DFT results

formula, symmetry, functional, unit-cell volume (5 atoms) [Å³], volume per atom [Å³]
Sr₂CaNAs, P4/mmm, r2SCAN meta-GGA, 124.1, 24.82